With DFT-r2SCAN, we obtain for monoclinic tungstic oxide (space group P2₁/c) a volume of the conventional unit cell of 429.1 Å³ and a number of formula units Z of 8.